Simulation summary

Compound & Space group & Functional & V$_{zz}$ at the Fe nucleus [×10²¹ V/m²] & Asymmetry parameter of the electric field gradient at Fe \\
\hline
Mn$_{2}$FeTi$_{3}$(PO$_{4}$)$_{6}$ & R3, rhombohedral & r2SCAN+U & -18.1 & 0.00 \\